Calculated properties

ditellurium pentoxide (space group P2₁), inner-shell 1s electrons of O atoms, reference: IrO2, in space group 136 by r²SCAN → core-level-to-VBM binding energy difference 528.77 eV, core-level shift (CLS) -1.23 eV, core-level binding energy shift due to initial-state effects -2.75 eV, relaxation contribution to the binding energy shift 1.52 eV